## YPt4Zn8 in I4/mmm
r2SCAN results
E_hull: 52 meV/atom
cohesive energy E_c: 3.54 eV/atom
density of states at the Fermi energy: 0.37 per eV per atom
bare Sommerfeld coefficient: 11.3 mJ/(mol K²)
ρ: 11.27 g/cm3
SOC-corrected formation energy: -0.557 eV/atom

## V5B2Sb in I4/mcm
r2SCAN results
E_hull: 93 meV/atom
cohesive energy E_c: 5.29 eV/atom
density of states at the Fermi energy: 0.41 per eV per atom
bare Sommerfeld coefficient: 7.76 mJ/(mol K²)
ρ: 6.72 g/cm3
SOC-corrected formation energy: -0.508 eV/atom

## Sc3CoGe3 in C2/m
r2SCAN results
E_hull: 4 meV/atom
cohesive energy E_c: 4.87 eV/atom
density of states at the Fermi energy: 0.43 per eV per atom
bare Sommerfeld coefficient: 7.14 mJ/(mol K²)
ρ: 5.56 g/cm3

## Cu2NiSi in I-4m2
r2SCAN results
E_hull: 70 meV/atom
cohesive energy E_c: 4.46 eV/atom
density of states at the Fermi energy: 0.39 per eV per atom
bare Sommerfeld coefficient: 3.72 mJ/(mol K²)
ρ: 7.98 g/cm3

## Hf3Au in Pm-3n
r2SCAN results
E_hull: 51 meV/atom
cohesive energy E_c: 5.92 eV/atom
density of states at the Fermi energy: 0.78 per eV per atom
bare Sommerfeld coefficient: 7.36 mJ/(mol K²)
ρ: 15.11 g/cm3
SOC-corrected formation energy: -0.325 eV/atom

## CrNi15Zn4 in P4/mmm
r2SCAN results
E_hull: 13 meV/atom
cohesive energy E_c: 4.05 eV/atom
density of states at the Fermi energy: 0.67 per eV per atom
bare Sommerfeld coefficient: 31.8 mJ/(mol K²)
ρ: 9.02 g/cm3

## Zr6RuIn in R-3
r2SCAN results
E_hull: 80 meV/atom
cohesive energy E_c: 5.60 eV/atom
density of states at the Fermi energy: 1.04 per eV per atom
bare Sommerfeld coefficient: 19.68 mJ/(mol K²)
ρ: 7.33 g/cm3

## ScIn2Ga in P4/mmm
r2SCAN results
E_hull: 39 meV/atom
cohesive energy E_c: 3.31 eV/atom
density of states at the Fermi energy: 0.45 per eV per atom
bare Sommerfeld coefficient: 4.24 mJ/(mol K²)
ρ: 6.86 g/cm3

## CaPd2Zn4 in P4_2/mnm
r2SCAN results
E_hull: 17 meV/atom
cohesive energy E_c: 2.82 eV/atom
density of states at the Fermi energy: 0.31 per eV per atom
bare Sommerfeld coefficient: 5.11 mJ/(mol K²)
ρ: 7.27 g/cm3

## Ta2AlB6 in P6/mmm
r2SCAN results
E_hull: 110 meV/atom
cohesive energy E_c: 6.73 eV/atom
density of states at the Fermi energy: 0.22 per eV per atom
bare Sommerfeld coefficient: 4.68 mJ/(mol K²)
ρ: 9.44 g/cm3
SOC-corrected formation energy: -0.436 eV/atom

## Ba2Pd4AuIn3 in P-4m2
r2SCAN results
E_hull: 84 meV/atom
cohesive energy E_c: 3.75 eV/atom
density of states at the Fermi energy: 0.47 per eV per atom
bare Sommerfeld coefficient: 11.1 mJ/(mol K²)
ρ: 8.50 g/cm3
SOC-corrected formation energy: -0.634 eV/atom

## Sr2Ni4GeSi in P-3m1
r2SCAN results
E_hull: 11 meV/atom
cohesive energy E_c: 4.29 eV/atom
density of states at the Fermi energy: 0.54 per eV per atom
bare Sommerfeld coefficient: 10.16 mJ/(mol K²)
ρ: 5.68 g/cm3